Simulation summary

crystal & symmetry & case & method & result \\
\hline
hexagonal Mo1 N2 (0001) & P6$_3$/mmc & N-terminated, with Mo beneath, from the bulk band edges & DFT (r2SCAN) & surface EA 5.5 eV \\
monoclinic Fe2 K4 O5 (011) & P2$_1$/c & O-terminated, with K beneath, from the bulk band edges & hybrid DFT (HSE06) & surface EA -0.1 eV \\
B-type Sc2O3 & C2/m & (100) surface, ending in half a plane of O over ScO, from the bulk band edges & DFT (r2SCAN) & surface EA 3.0 eV \\
orthorhombic Ag1 In1 S1 Se1 (110) & I2$_1$2$_1$2$_1$ & AgInSe$_2$-terminated, with S beneath, from the bulk band edges & r2SCAN+rVV10 & surface EA 5.1 eV \\
monoclinic K6 O1 S6 Si2 (010) & P2$_1$/c & K-terminated, with S and K beneath, from the bulk band edges & hybrid DFT (HSE06) & surface EA -0.2 eV \\
rhombohedral Mg3 O6 W1 (11$\bar{2}$0) & R$\bar{3}$ & O-terminated, with 2 Mg beneath, from the bulk band edges & DFT (r2SCAN) & surface EA 2.8 eV \\
monoclinic CsOH·3H$_2$O (100) & P2$_1$/c & terminated by 2 H, with 2 O beneath, from the bulk band edges & hybrid DFT (HSE06) & surface EA 0.8 eV \\
PbFCl-type YOCl (100) & - & thickness t = 7.7 Å & DFT (LDA) & surface EA 2.5 eV \\
Hf1 S1 Se3 Zr1 & - & two-dimensional (2D) nanosheet & DFT (r2SCAN) & EA 5.1 eV \\
CaLa2ZrO6 & R-3 & (10-14) surface, ending in 2 O over LaO, from the bulk band edges & hybrid DFT (HSE06) & surface EA 0.5 eV \\
rhombohedral Bi2 Li4 Sr1 (11$\bar{2}$0) & R$\bar{3}$m & thickness t = 11.9 Å & hybrid DFT (HSE06) & surface EA 3.1 eV \\
rutile GeO2 & P42/mnm & (210) surface, ending in O over Ge, from the bulk band edges & DFT (r2SCAN) & surface EA 5.7 eV \\